SnMn3 [P4mm] by HSE06 hybrid DFT (remark: doubtful) => cell volume 73.65 Å³, number of atoms in the cell 4
ZrRb2Br6 [Fm-3m] by DFT (PBEsol) => cell volume 1196 Å³, number of formula units Z 4
AgCs2GeBr4Cl2 [P4/mmm] by r²SCAN+rVV10 => cell volume 601.0 Å³, number of atoms in the cell 20, volume per atom 30.05 Å³
NiGe2 [Fm-3m] by DFT-LDA => cell volume 179.2 Å³, number of atoms in the cell 12
TlLi5O4 [Pmmn] by r2SCAN meta-GGA => cell volume 219.8 Å³, number of atoms in the cell 20, volume per atom 10.99 Å³
AlCu3P2 [P3m1] by r²SCAN+rVV10 => cell volume 1196 Å³, number of formula units Z 13
YC2 [P6/mmm] by DFT (PBE) => cell volume 32.31 Å³, number of formula units Z 1
cassiterite (SnO2) by DFT (PBE) => cell volume (6 atoms) 75.47 Å³
CdF2 [P3121] by DFT (PBEsol) => cell volume (Z = 3) 117.3 Å³, volume per atom 13.03 Å³
AlInScN3 [Cm] by PET-OMAD-S (machine-learned potential) => cell volume 316.7 Å³, number of atoms in the cell 24
AlGaN2 [Pmn21] by SCAN+rVV10 => cell volume 86.59 Å³, number of atoms in the cell 8, volume per atom 10.82 Å³
VTaGe [I4/mmm] by r²SCAN-L => cell volume (Z = 4) 196.2 Å³
Sn2SiGe3 [Cmc21] by GFN1-xTB (tight binding) => cell volume (Z = 4) 627.4 Å³
PdScSi [P-62m] by r2SCAN meta-GGA => cell volume (Z = 3) 147.2 Å³
ZrTi3As4 [P3m1] by r2SCAN meta-GGA => cell volume 144.6 Å³, number of formula units Z 1
Hg3ZnMg2O6 [C2/m] by DFT (PBEsol) => cell volume (Z = 2) 319.1 Å³
ordered Sc0.5In0.5N [R-3m] by DFT (PBE) => cell volume (hexagonal axes, 12 atoms) 147.4 Å³
SnSr2S4 [Ama2] by r2SCAN meta-GGA => cell volume (Z = 4) 765.5 Å³
PtW4 [R-3m] by DFT (PBEsol) => cell volume (hexagonal axes, Z = 3) 235.0 Å³
Ta3CN2 [P-62m] by r2SCAN meta-GGA => cell volume 65.82 Å³, number of formula units Z 1
ZrEuAs2 [R-3m] by r2SCAN meta-GGA => cell volume (hexagonal axes, 12 atoms) 284.0 Å³
Sr3PtIn3Sn2 [P-62m] by r2SCAN meta-GGA => cell volume 250.3 Å³, number of atoms in the cell 9
SnMg3SSe3 [Cm] by DFT (PBEsol) => cell volume 339.2 Å³, number of formula units Z 2
TiHf2S4Se2 [Cm] by r²SCAN+D3(BJ) => cell volume (Z = 2) 398.8 Å³
MgSrO4 [C2] by WC => cell volume (12 atoms) 145.9 Å³, volume per atom 12.16 Å³
V3Ta3Ti2 [Immm] by PET-OMat-S (machine-learned potential) => cell volume 259.3 Å³, number of atoms in the cell 16, volume per atom 16.20 Å³
CuSrP [P63/mmc] by DFT-LDA => cell volume 117.3 Å³, number of atoms in the cell 6
MgFeVP4O14 [P1] by r²SCAN+U => cell volume 260.6 Å³, number of formula units Z 1
AlLaCa [C2/m] by r2SCAN meta-GGA => cell volume (Z = 4) 370.9 Å³
Ti2SrCaO6 [Amm2] by MACE-MPA-0 (machine-learned potential) => cell volume (20 atoms) 243.6 Å³
Ti2HfO6 [C2/m] by r²SCANh => cell volume 183.2 Å³, number of atoms in the cell 18
AlGa2PAs2 [Cm] by GFN1-xTB (tight binding) => cell volume 272.6 Å³, number of atoms in the cell 12